crystal & space group & system & theory & remark & result \\
\hline
Cs2Ru(NO)Cl5·2H2O & P21/c & Cs migration by the vacancy mechanism, charge: 1, path: the easiest & r2SCAN on a learned potential's paths & - & migration barrier E$_m$ 0.51 eV \\
rhombohedral LiO$_3$Ta & - & interstitial Sb (Sb$_{i}$) diffusion, +5 charge state & HSE06 & - & migration energy barrier E$_m$ parallel to the (0 0 1) plane 4.15 eV \\
indium phosphide (InP) & - & vacancy-assisted diffusion of substitutional S on P sites, +2 charge state & CCSD(T) embedded in RPA+ & The guest and the vacancy have formal charges of one sign, so they may repel, and be kept together only by the definition; The program warned of gap_may_close; The region's orbitals weren't clearly set apart from the rest in both structures, so the two regions may not be alike; The program warned of embedding_orbital_count_uncertain and gap_may_close; this method missed its lab check & activation energy for 3D migration 2.28 eV \\
gallium arsenide (GaAs) & - & interstitial P (P$_{i}$) diffusion, -1 charge state & CCSD(T) embedded in RPA+ & - & activation energy for 3D migration 0.88 eV \\
rock-salt BaO & - & Ba vacancy diffusion, -2 charge state & RPA+ on r2SCAN's orbitals & not checked against measurements & migration energy for a single jump over the shortest distance (3.92 Å) 1.47 eV \\
YFeGe2 & P21/m & Ge migration by the interstitial mechanism, path: the easiest & r2SCAN on a learned potential's paths & - & migration barrier E$_m$ 0.16 eV \\
calcium gallium oxide (CaGa$_4$O$_7$) & #15 & Ca vacancy diffusion, ion charge: 2, path: the easiest & r2SCAN on a learned potential's paths & - & migration barrier E$_m$ 3.33 eV \\
aluminum arsenide (AlAs) & - & interstitial Ag (Ag$_{i}$) diffusion, +1 charge state & HSE06 & - & migration barrier for 3D diffusion 0.34 eV \\
strontium tin arsenide (Sr$_5$Sn$_2$As$_6$) & #55 & interstitial Sr (Sr$_{i}$) diffusion, ion charge: 2, path: the easiest & HSE06 on a learned potential's paths & - & migration barrier E$_m$ 0.83 eV \\
hexagonal La$_2$O$_3$ & - & vacancy-assisted diffusion of substitutional Sn on La sites, -2 charge state & RPA+ on r2SCAN's orbitals & this method missed its lab check & energy barrier for diffusion within the (0 0 1) plane 1.86 eV \\
monoclinic O$_2$Zr & - & interstitial Ag (Ag$_{i}$) diffusion, +2 charge state, unpaired electrons: 1 & HSE06 & - & migration barrier for 3D diffusion 2.62 eV \\
sarcopside-type Ni$_3$O$_8$P$_2$ & #14 & Ni vacancy diffusion, ion charge: 2, path: the easiest & r2SCAN+U on a learned potential's paths & - & migration barrier E$_m$ 1.50 eV \\
β-Ga$_2$O$_3$ & - & vacancy-assisted diffusion of substitutional Zn on Ga sites, -4 charge state & r²SCAN & The guest and the vacancy have formal charges of one sign, so they may repel, and be kept together only by the definition; this method missed its lab check & energy barrier to migration along [0 0 1] 2.06 eV \\
In2O3 & - & La migration by the interstitial mechanism, bixbyite, charge +3 & HSE06 & this method missed its lab check & activation energy for 3D migration 2.11 eV \\
ordered Hg$_{0.125}$Cd$_{0.875}$Te & #216 & interstitial Cd (Cd$_{i}$) diffusion, ion charge: 2, path: the easiest & r2SCAN+rVV10 on a learned potential's paths & - & migration barrier E$_m$ 0.72 eV \\
Ta3Cr3N & Fd-3m & N migration by the vacancy mechanism, path: the easiest & r2SCAN on a learned potential's paths & - & migration barrier E$_m$ 3.29 eV \\
gallium nitride (GaN) & - & interstitial Fe (Fe$_{i}$) diffusion, +2 charge state, unpaired electrons: 4 & r²SCAN & - & migration energy barrier E$_m$ parallel to the (0 0 1) plane 0.98 eV; upper bound to the energy barrier for migration in three dimensions 1.42 eV \\
ordered ferroelectric Hf$_{0.5}$Zr$_{0.5}$O$_2$ & - & interstitial Fe (Fe$_{i}$) diffusion, neutral, unpaired electrons: 2 & r²SCAN & this method missed its lab check & energy barrier to migration along [1 0 0] 1.71 eV \\
Al2O3 & - & Mg migration by the vacancy mechanism, corundum, on Al's site, paired with a vacancy of Al, charge -4 & RPA+ on HSE06's orbitals & 1 of the search's elastic bands or relaxations gave no result, which could hide a lower path; The guest and the vacancy have formal charges of one sign, so they may repel, and be kept together only by the definition; this method missed its lab check & energy barrier for diffusion within the (0 0 1) plane 2.60 eV \\
Si & - & interstitial Hf (Hf$_{i}$) diffusion, +1 charge state, unpaired electrons: 3 & r²SCAN & If the spin changes on the way, to 1 unpaired electrons, the barrier in r2SCAN could be as low as 2.18 eV; If the spin changes on the way, to 1 unpaired electrons, the barrier in HSE06 could be as low as 2.21 eV & activation energy for 3D migration 2.47 eV \\
ordered LiTa$_{0.75}$Nb$_{0.25}$O$_3$ & #146 & interstitial Li (Li$_{i}$) diffusion, ion charge: 1, path: the easiest & HSE06 on a learned potential's paths & - & migration barrier E$_m$ 0.72 eV \\
CdCl2-type Cl$_2$Ni & - & interstitial Ni (Ni$_{i}$) diffusion, ion charge: 2, path: the easiest & HSE06 on a learned potential's paths & - & migration barrier E$_m$ 1.16 eV \\
CaF2 & Fm-3m & Ag migration by the interstitial mechanism, fluorite-type, charge +1 & r²SCAN & r2SCAN's barrier changed by -0.33 eV from the smaller supercell to the larger, so it may not be converged in the cell's size & migration barrier for 3D diffusion 2.12 eV \\
zinc-blende BN & - & interstitial Si (Si$_{i}$) diffusion, +2 charge state & CCSD(T) embedded in RPA+ & this method missed its lab check & activation energy for 3D migration 4.53 eV \\